First-principles data

Crystal & Symmetry & Method & Remark & Result \\
\hline
BeZnSn$_2$As$_4$ & I-4 & r2SCAN & signs depend on the cell's orientation & electrons' part of the Pockels coefficient (r63) -2.27 pm/V; electrons' part of the Pockels coefficient (r41) -2.35 pm/V; electrons' part of the Pockels coefficient (r51) 0.56 pm/V; electrons' part of the Pockels coefficient (r13) 0.54 pm/V \\
BiMg$_2$SbO$_6$ & R3 & r2SCAN & signs depend on the cell's orientation & electrons' part of the Pockels coefficient (r33) -0.80 pm/V; electrons' part of the Pockels coefficient (r51) 0.18 pm/V; electrons' part of the Pockels coefficient (r11) -0.08 pm/V; electrons' part of the Pockels coefficient (r41) 0.00 pm/V; electrons' part of the Pockels coefficient (r13) 0.18 pm/V; electrons' part of the Pockels coefficient (r22) 0.48 pm/V \\
Ca$_2$AgBiS$_4$ & Fmm2 & r2SCAN & signs depend on the cell's orientation & electrons' part of the Pockels coefficient (r51) 5.34 pm/V; electrons' part of the Pockels coefficient (r33) -1.18 pm/V; electrons' part of the Pockels coefficient (r13) 4.89 pm/V; electrons' part of the Pockels coefficient (r23) 0.72 pm/V; electrons' part of the Pockels coefficient (r42) 0.64 pm/V \\
CaSnTeO$_6$ & P312 & r2SCAN & signs depend on the cell's orientation & electrons' part of the Pockels coefficient (r22) -0.16 pm/V; electrons' part of the Pockels coefficient (r41) 0.00 pm/V \\
GaTe & R3m & r2SCAN and r2SCAN+rVV10 & signs depend on the cell's orientation & electrons' part of the Pockels coefficient (r22) -2.52 pm/V; electrons' part of the Pockels coefficient (r33) 1.09 pm/V; electrons' part of the Pockels coefficient (r51) 0.32 pm/V; electrons' part of the Pockels coefficient (r13) 0.24 pm/V \\
Be1 Hg1 Te2 & Pna2$_1$ & r2SCAN and r2SCAN+rVV10 & signs depend on the cell's orientation & electrons' part of the Pockels coefficient (r33) 5.41 pm/V; electrons' part of the Pockels coefficient (r23) -2.30 pm/V; electrons' part of the Pockels coefficient (r51) -1.81 pm/V; electrons' part of the Pockels coefficient (r42) -2.32 pm/V; electrons' part of the Pockels coefficient (r13) -1.97 pm/V \\
Zn4Si2O7(OH)2·H2O & Imm2 & r2SCAN & signs depend on the cell's orientation & electrons' part of the Pockels coefficient (r13) -0.02 pm/V; electrons' part of the Pockels coefficient (r33) -0.37 pm/V; electrons' part of the Pockels coefficient (r42) 0.13 pm/V; electrons' part of the Pockels coefficient (r51) -0.02 pm/V; electrons' part of the Pockels coefficient (r23) 0.13 pm/V \\
Ge$_2$O$_3$(SO$_4$) & Pmn2$_1$ & r2SCAN and r2SCAN+rVV10 & signs depend on the cell's orientation & electrons' part of the Pockels coefficient (r33) 0.41 pm/V; electrons' part of the Pockels coefficient (r23) -0.73 pm/V; electrons' part of the Pockels coefficient (r51) 0.34 pm/V; electrons' part of the Pockels coefficient (r42) -0.68 pm/V; electrons' part of the Pockels coefficient (r13) 0.33 pm/V \\
Y$_2$CuAuO$_4$ & P-6m2 & r2SCAN & signs depend on the cell's orientation & electrons' part of the Pockels coefficient (r22) -0.18 pm/V \\
CuGa$_5$S$_8$ & C2 & r2SCAN & signs depend on the cell's orientation & electrons' part of the Pockels coefficient (r12) -1.69 pm/V; electrons' part of the Pockels coefficient (r32) 1.67 pm/V; electrons' part of the Pockels coefficient (r43) 1.65 pm/V; electrons' part of the Pockels coefficient (r61) -1.70 pm/V; electrons' part of the Pockels coefficient (r63) -0.54 pm/V; electrons' part of the Pockels coefficient (r22) -0.55 pm/V \\
Sr$_2$MgSnO$_5$ & Cmc2$_1$ & r2SCAN & signs depend on the cell's orientation & electrons' part of the Pockels coefficient (r33) 0.07 pm/V; electrons' part of the Pockels coefficient (r13) 0.27 pm/V; electrons' part of the Pockels coefficient (r42) -0.70 pm/V; electrons' part of the Pockels coefficient (r51) 0.30 pm/V; electrons' part of the Pockels coefficient (r23) -0.64 pm/V \\
BaSrSiO4 & P212121 & r2SCAN & signs depend on the cell's orientation & electrons' part of the Pockels coefficient (r63) 0.10 pm/V; electrons' part of the Pockels coefficient (r52) 0.10 pm/V; electrons' part of the Pockels coefficient (r41) 0.10 pm/V \\
Ag4CdGe2S7 & Cc & r2SCAN & signs depend on the cell's orientation & electrons' part of the Pockels coefficient (r13) -1.80 pm/V; electrons' part of the Pockels coefficient (r21) 1.37 pm/V; electrons' part of the Pockels coefficient (r51) -1.74 pm/V; electrons' part of the Pockels coefficient (r33) 1.73 pm/V; electrons' part of the Pockels coefficient (r62) 1.29 pm/V; electrons' part of the Pockels coefficient (r11) -2.83 pm/V \\
SrSn$_3$S$_4$ & Pm & r2SCAN and r2SCAN+rVV10 & signs depend on the cell's orientation & electrons' part of the Pockels coefficient (r33) 0.52 pm/V; electrons' part of the Pockels coefficient (r62) -0.87 pm/V; electrons' part of the Pockels coefficient (r23) -0.39 pm/V; electrons' part of the Pockels coefficient (r11) -0.71 pm/V; electrons' part of the Pockels coefficient (r31) -0.83 pm/V; electrons' part of the Pockels coefficient (r53) -0.76 pm/V \\
BiTa$_7$O$_{19}$ & P6$_3$22 & r2SCAN & signs depend on the cell's orientation & electrons' part of the Pockels coefficient (r41) 0.00 pm/V \\
Ba(PF$_6$)$_2$ & P1 & r2SCAN and r2SCAN+rVV10 & signs depend on the cell's orientation & electrons' part of the Pockels coefficient (r12) 0.33 pm/V; electrons' part of the Pockels coefficient (r61) 0.33 pm/V; electrons' part of the Pockels coefficient (r22) -0.42 pm/V; electrons' part of the Pockels coefficient (r52) 0.17 pm/V; electrons' part of the Pockels coefficient (r41) 0.17 pm/V; electrons' part of the Pockels coefficient (r63) 0.17 pm/V \\
Sr$_2$SnS$_4$ & Ama2 & r2SCAN and r2SCAN+rVV10 & signs depend on the cell's orientation & electrons' part of the Pockels coefficient (r42) 2.16 pm/V; electrons' part of the Pockels coefficient (r23) 2.32 pm/V; electrons' part of the Pockels coefficient (r13) -1.77 pm/V; electrons' part of the Pockels coefficient (r33) 0.94 pm/V; electrons' part of the Pockels coefficient (r51) -1.69 pm/V \\
Ba3(BO3)(PO4) & P63mc & r2SCAN & signs depend on the cell's orientation & electrons' part of the Pockels coefficient (r13) 0.23 pm/V; electrons' part of the Pockels coefficient (r33) 0.24 pm/V; electrons' part of the Pockels coefficient (r51) 0.24 pm/V \\
ZnO & P6$_3$mc & r2SCAN & signs depend on the cell's orientation & electrons' part of the Pockels coefficient (r33) 4.81 pm/V; electrons' part of the Pockels coefficient (r13) -2.21 pm/V; electrons' part of the Pockels coefficient (r51) -2.20 pm/V \\
SrAu$_2$SiSe$_4$ & I222 & r2SCAN and r2SCAN+rVV10 & signs depend on the cell's orientation & electrons' part of the Pockels coefficient (r41) 0.98 pm/V; electrons' part of the Pockels coefficient (r52) 0.74 pm/V; electrons' part of the Pockels coefficient (r63) 0.86 pm/V \\
Ca$_3$Al$_3$TaSi$_2$O$_{14}$ & P321 & r2SCAN & signs depend on the cell's orientation & electrons' part of the Pockels coefficient (r11) 0.35 pm/V; electrons' part of the Pockels coefficient (r41) 0.00 pm/V \\